Simulation summary

hcp Zn was studied in PBE+D3(BJ), where its unit cell volume equals 28.24 Å³ and its number of atoms in the cell equals 2.
AgAu (P-3m1, #164) was studied in r²SCAN, where its unit cell volume (Z = 2) equals 69.57 Å³.
Within HSE, ordered Cs0.5Na0.5MgAs (P4mm, #99) is found to have a unit cell volume of 175.5 Å³ and a number of atoms in the cell of 6.
CoFeMn2 (Immm, #71) was studied in MEAM (force field), where its unit cell volume equals 94.31 Å³ and its number of formula units Z equals 2.
O8Si3Ti (P3, #143) was studied in SevenNet-0+D3(BJ) (machine-learned potential), where its unit cell volume equals 209.2 Å³ and its number of formula units Z equals 1.
Within r²SCAN, AlCuMg2S4 (I-42m, #121) is found to have a unit cell volume of 327.5 Å³ and a number of atoms in the cell of 16.
Within r²SCAN+rVV10, C15H12N2O4S (P-1, #2) is found to have a unit cell volume (Z = 2) of 644.0 Å³ and a volume per atom of 9.470 Å³.
Within DFT-LDA, LiAlSnPbO6 (R3) is found to have a unit cell volume (hexagonal axes, 30 atoms) of 324.5 Å³.